Calculated properties

r2SCAN predicts that Sc6FeSn2 (space group P-62m) has an average Bader volume per Sc atom of 14.0 Å^3, an average Bader volume per Fe atom of 37.6 Å^3 and an average Bader volume per Sn atom of 40.6 Å^3. r2SCAN gives La2MgPt3Sn4 (space group P-4m2, #115) an average Bader volume per La atom of 23.4 Å^3, an average Bader volume per Mg atom of 6.6 Å^3, an average Bader volume per Pt atom of 27.5 Å^3 and an average Bader volume per Sn atom of 24.0 Å^3. r2SCAN gives LaYAg2As4 (space group P4mm) an average Bader volume per La atom of 21.4 Å^3, an average Bader volume per Y atom of 15.5 Å^3, an average Bader volume per Ag atom of 18.1 Å^3 and an average Bader volume per As atom of 24.9 Å^3. r2SCAN predicts that LaBiO4 (space group P21/c) has an average Bader volume per La atom of 18.4 Å^3, an average Bader volume per Bi atom of 13.0 Å^3 and an average Bader volume per O atom of 14.5 Å^3.